Within rigid-ion Morse (force field), Mg2SiGeO6 (space group Cm) is found to have a cell volume V of 213.2 Å³ and a number of formula units Z of 2.